compound & space group & method & result \\
\hline
PbSn3Se4 & Cmmm & CAM-B3LYP & volume of the unit cell 466.8 Å³; number of formula units Z 2 \\
NiPt$_{6}$Au & #123 & r2SCAN meta-GGA & unit cell volume (Z = 1) 120.4 Å³ \\